First-principles data

compound  symmetry  theory  remark  mixing energy relative to GaAlBi$_2$ and GaAlSb$_2$ in the I$\bar{4}$2d structure [meV atom⁻¹]
Ga$_2$Al$_2$Bi$_3$Sb  C2, monoclinic  hybrid DFT (HSE06)  doubtful: it includes the strain energy of another functional's geometry  5.756